Computed values

| formula | functional | remark | result |
|---|---|---|---|
| amorphous Co-Nb-Si (16 at.% Nb and 11 at.% Si, balance Co) | DFT (r2SCAN) | a learned potential made the glass | vibrational specific heat (harmonic, T = 500 K) 0.396 J/g·K; vibrational specific heat (harmonic, T = 600 K) 0.400 J/g·K |
| amorphous S-As-Te-Ge (30 at.% As, 26 at.% Te and 12 at.% Ge, balance S) | r2SCAN+rVV10 | a learned potential made the glass | vibrational specific heat (harmonic, T = 500 K) 0.325 J/g·K; vibrational specific heat (harmonic, T = 600 K) 0.328 J/g·K |
| amorphous IWO (In:W = 88:12) | r2SCAN+rVV10 | a learned potential made the glass | vibrational specific heat (harmonic, T = 500 K) 0.403 J/g·K; vibrational specific heat (harmonic, T = 600 K) 0.415 J/g·K |
| amorphous zinc zirconium indium oxide (Zn0.7Zr0.22In0.08O1.26) | r2SCAN+rVV10 | a learned potential made the glass | vibrational specific heat (harmonic, T = 100 K) 0.220 J/g·K; vibrational specific heat (harmonic, T = 150 K) 0.315 J/g·K; vibrational specific heat (harmonic, T = 200 K) 0.386 J/g·K; vibrational specific heat (harmonic, T = 250 K) 0.437 J/g·K; vibrational specific heat (harmonic, T = 300 K) 0.473 J/g·K; vibrational specific heat (harmonic, T = 400 K) 0.517 J/g·K |
| amorphous HfYSrON (28.5 at.% Hf, 4.3 at.% Y, 2.9 at.% Sr, 60.5 at.% O and 3.9 at.% N) | r2SCAN+rVV10 | a learned potential made the glass | vibrational specific heat (harmonic, T = 100 K) 0.125 J/g·K; vibrational specific heat (harmonic, T = 150 K) 0.183 J/g·K; vibrational specific heat (harmonic, T = 200 K) 0.227 J/g·K; vibrational specific heat (harmonic, T = 250 K) 0.261 J/g·K; vibrational specific heat (harmonic, T = 300 K) 0.285 J/g·K; vibrational specific heat (harmonic, T = 400 K) 0.315 J/g·K |
| amorphous hafnium titanium tantalum oxide (Hf0.59Ti0.24Ta0.17O2.085) | r2SCAN+rVV10 | a learned potential made the glass | vibrational specific heat (harmonic, T = 500 K) 0.377 J/g·K; vibrational specific heat (harmonic, T = 600 K) 0.390 J/g·K |
| amorphous Te-Ge-Sb (10 at.% Ge and 8 at.% Sb, balance Te) | r2SCAN+rVV10 | a learned potential made the glass | vibrational specific heat (harmonic, T = 100 K) 0.172 J/g·K; vibrational specific heat (harmonic, T = 150 K) 0.188 J/g·K; vibrational specific heat (harmonic, T = 200 K) 0.195 J/g·K; vibrational specific heat (harmonic, T = 250 K) 0.199 J/g·K; vibrational specific heat (harmonic, T = 300 K) 0.201 J/g·K; vibrational specific heat (harmonic, T = 400 K) 0.202 J/g·K |
| amorphous zinc tin gallium oxide (Zn0.53Sn0.38Ga0.09O1.425) | r2SCAN+rVV10 | a learned potential made the glass | vibrational specific heat (harmonic, T = 500 K) 0.502 J/g·K; vibrational specific heat (harmonic, T = 600 K) 0.517 J/g·K |
| amorphous zinc gallium germanium oxide (Zn0.42Ga0.29Ge0.29O1.435) | r2SCAN+rVV10 | a learned potential made the glass | vibrational specific heat (harmonic, T = 500 K) 0.587 J/g·K; vibrational specific heat (harmonic, T = 600 K) 0.607 J/g·K |
| amorphous zinc silicon tungsten indium oxide (Zn0.44Si0.3W0.2In0.06O1.73) | r2SCAN+rVV10 | a learned potential made the glass | vibrational specific heat (harmonic, T = 500 K) 0.537 J/g·K; vibrational specific heat (harmonic, T = 600 K) 0.561 J/g·K |
| amorphous ITO (Sn:In = 52:48) | r2SCAN+rVV10 | a learned potential made the glass | vibrational specific heat (harmonic, T = 100 K) 0.159 J/g·K; vibrational specific heat (harmonic, T = 150 K) 0.233 J/g·K; vibrational specific heat (harmonic, T = 200 K) 0.292 J/g·K; vibrational specific heat (harmonic, T = 250 K) 0.335 J/g·K; vibrational specific heat (harmonic, T = 300 K) 0.366 J/g·K; vibrational specific heat (harmonic, T = 400 K) 0.405 J/g·K |
| amorphous S-Ge (26 at.% Ge, balance S) | r2SCAN+rVV10 | a learned potential made the glass | vibrational specific heat (harmonic, T = 100 K) 0.291 J/g·K; vibrational specific heat (harmonic, T = 150 K) 0.385 J/g·K; vibrational specific heat (harmonic, T = 200 K) 0.447 J/g·K; vibrational specific heat (harmonic, T = 250 K) 0.487 J/g·K; vibrational specific heat (harmonic, T = 300 K) 0.512 J/g·K; vibrational specific heat (harmonic, T = 400 K) 0.541 J/g·K |
| amorphous SiCaBON (29.1 at.% Si, 8.6 at.% Ca, 5.1 at.% B, 22.9 at.% O and 34.3 at.% N) | r2SCAN+rVV10 | a learned potential made the glass | vibrational specific heat (harmonic, T = 500 K) 0.950 J/g·K; vibrational specific heat (harmonic, T = 600 K) 1.01 J/g·K |
| amorphous Ti67Zr20Ta13 oxide | r2SCAN+rVV10 | a learned potential made the glass | vibrational specific heat (harmonic, T = 100 K) 0.191 J/g·K; vibrational specific heat (harmonic, T = 150 K) 0.307 J/g·K; vibrational specific heat (harmonic, T = 200 K) 0.400 J/g·K; vibrational specific heat (harmonic, T = 250 K) 0.470 J/g·K; vibrational specific heat (harmonic, T = 300 K) 0.522 J/g·K; vibrational specific heat (harmonic, T = 400 K) 0.589 J/g·K |
| amorphous Co-Cr-Hf (23 at.% Cr and 12 at.% Hf, balance Co) | DFT (r2SCAN) | a learned potential made the glass | vibrational specific heat (harmonic, T = 500 K) 0.338 J/g·K; vibrational specific heat (harmonic, T = 600 K) 0.341 J/g·K |
| amorphous Fe-P-Co (23 at.% P and 17 at.% Co, balance Fe) | DFT (r2SCAN) | a learned potential made the glass | vibrational specific heat (harmonic, T = 500 K) 0.474 J/g·K; vibrational specific heat (harmonic, T = 600 K) 0.479 J/g·K |
| amorphous SiBAlBaON (25.8 at.% Si, 6.4 at.% B, 3.4 at.% Al, 2.3 at.% Ba, 49.1 at.% O and 13 at.% N) | r2SCAN+rVV10 | a learned potential made the glass | vibrational specific heat (harmonic, T = 100 K) 0.236 J/g·K; vibrational specific heat (harmonic, T = 150 K) 0.370 J/g·K; vibrational specific heat (harmonic, T = 200 K) 0.487 J/g·K; vibrational specific heat (harmonic, T = 250 K) 0.587 J/g·K; vibrational specific heat (harmonic, T = 300 K) 0.671 J/g·K; vibrational specific heat (harmonic, T = 400 K) 0.801 J/g·K |
| amorphous SiBON (30.6 at.% Si, 9.1 at.% B, 31.4 at.% O and 29 at.% N) | r2SCAN+rVV10 | a learned potential made the glass | vibrational specific heat (harmonic, T = 100 K) 0.215 J/g·K; vibrational specific heat (harmonic, T = 150 K) 0.370 J/g·K; vibrational specific heat (harmonic, T = 200 K) 0.510 J/g·K; vibrational specific heat (harmonic, T = 250 K) 0.632 J/g·K; vibrational specific heat (harmonic, T = 300 K) 0.738 J/g·K; vibrational specific heat (harmonic, T = 400 K) 0.900 J/g·K |
| amorphous gallium silicon tungsten oxide (Ga0.51Si0.3W0.19O1.935) | r2SCAN+rVV10 | a learned potential made the glass | vibrational specific heat (harmonic, T = 500 K) 0.563 J/g·K; vibrational specific heat (harmonic, T = 600 K) 0.590 J/g·K |
| amorphous Te-As (49 at.% As, balance Te) | r2SCAN+rVV10 | a learned potential made the glass | vibrational specific heat (harmonic, T = 100 K) 0.189 J/g·K; vibrational specific heat (harmonic, T = 150 K) 0.215 J/g·K; vibrational specific heat (harmonic, T = 200 K) 0.227 J/g·K; vibrational specific heat (harmonic, T = 250 K) 0.233 J/g·K; vibrational specific heat (harmonic, T = 300 K) 0.237 J/g·K; vibrational specific heat (harmonic, T = 400 K) 0.240 J/g·K |
| amorphous silicon magnesium lanthanum oxide (Si0.66Mg0.26La0.08O1.7) | r2SCAN+rVV10 | a learned potential made the glass | vibrational specific heat (harmonic, T = 500 K) 0.865 J/g·K; vibrational specific heat (harmonic, T = 600 K) 0.915 J/g·K |
| amorphous Ni-B (37 at.% B, balance Ni) | DFT (r2SCAN) | a learned potential made the glass | vibrational specific heat (harmonic, T = 500 K) 0.559 J/g·K; vibrational specific heat (harmonic, T = 600 K) 0.573 J/g·K |
| amorphous AlCaSiON (28 at.% Al, 8.5 at.% Ca, 5.9 at.% Si, 47.8 at.% O and 9.8 at.% N) | r2SCAN+rVV10 | a learned potential made the glass | vibrational specific heat (harmonic, T = 500 K) 0.962 J/g·K; vibrational specific heat (harmonic, T = 600 K) 1.01 J/g·K |
| amorphous zirconium hafnium yttrium oxide (Zr0.68Hf0.16Y0.16O1.92) | r2SCAN+rVV10 | a learned potential made the glass | vibrational specific heat (harmonic, T = 100 K) 0.162 J/g·K; vibrational specific heat (harmonic, T = 150 K) 0.253 J/g·K; vibrational specific heat (harmonic, T = 200 K) 0.323 J/g·K; vibrational specific heat (harmonic, T = 250 K) 0.374 J/g·K; vibrational specific heat (harmonic, T = 300 K) 0.411 J/g·K; vibrational specific heat (harmonic, T = 400 K) 0.457 J/g·K |
| amorphous Al-La-Ti-O (cation ratio Al:La:Ti = 79:16:5) | r2SCAN+rVV10 | a learned potential made the glass | vibrational specific heat (harmonic, T = 500 K) 0.763 J/g·K; vibrational specific heat (harmonic, T = 600 K) 0.799 J/g·K |
| amorphous Si:H (26 at.% H, density 2.272 g/cm³) | r2SCAN+rVV10 | a learned potential made the glass | vibrational specific heat (harmonic, T = 500 K) 0.969 J/g·K; vibrational specific heat (harmonic, T = 600 K) 1.01 J/g·K |
| amorphous Se-Sb-Ge (20 at.% Sb and 14 at.% Ge, balance Se) | r2SCAN+rVV10 | a learned potential made the glass | vibrational specific heat (harmonic, T = 500 K) 0.283 J/g·K; vibrational specific heat (harmonic, T = 600 K) 0.284 J/g·K |
| amorphous Te-As-Se-Sb (28 at.% As, 14 at.% Se and 6 at.% Sb, balance Te) | r2SCAN+rVV10 | a learned potential made the glass | vibrational specific heat (harmonic, T = 100 K) 0.186 J/g·K; vibrational specific heat (harmonic, T = 150 K) 0.210 J/g·K; vibrational specific heat (harmonic, T = 200 K) 0.220 J/g·K; vibrational specific heat (harmonic, T = 250 K) 0.225 J/g·K; vibrational specific heat (harmonic, T = 300 K) 0.228 J/g·K; vibrational specific heat (harmonic, T = 400 K) 0.232 J/g·K |
| amorphous Ni-Co-P (12 at.% Co and 6 at.% P, balance Ni) | DFT (r2SCAN) | a learned potential made the glass; some cells are partly ordered | vibrational specific heat (harmonic, T = 100 K) 0.240 J/g·K; vibrational specific heat (harmonic, T = 150 K) 0.322 J/g·K; vibrational specific heat (harmonic, T = 200 K) 0.364 J/g·K; vibrational specific heat (harmonic, T = 250 K) 0.387 J/g·K; vibrational specific heat (harmonic, T = 300 K) 0.401 J/g·K; vibrational specific heat (harmonic, T = 400 K) 0.416 J/g·K |
| amorphous Ca-Ti-Zr-Ni (21 at.% Ti, 18 at.% Zr and 7 at.% Ni, balance Ca) | DFT (r2SCAN) | a learned potential made the glass; the alloy has partly unmixed | vibrational specific heat (harmonic, T = 100 K) 0.348 J/g·K; vibrational specific heat (harmonic, T = 150 K) 0.410 J/g·K; vibrational specific heat (harmonic, T = 200 K) 0.437 J/g·K; vibrational specific heat (harmonic, T = 250 K) 0.451 J/g·K; vibrational specific heat (harmonic, T = 300 K) 0.459 J/g·K; vibrational specific heat (harmonic, T = 400 K) 0.467 J/g·K |
| amorphous SiN0.493 (density 2.327 g/cm³) | r2SCAN+rVV10 | a learned potential made the glass | vibrational specific heat (harmonic, T = 500 K) 0.907 J/g·K; vibrational specific heat (harmonic, T = 600 K) 0.949 J/g·K |
| amorphous Te-Sb-Ge (26 at.% Sb and 5 at.% Ge, balance Te) | r2SCAN+rVV10 | a learned potential made the glass | vibrational specific heat (harmonic, T = 500 K) 0.201 J/g·K; vibrational specific heat (harmonic, T = 600 K) 0.201 J/g·K |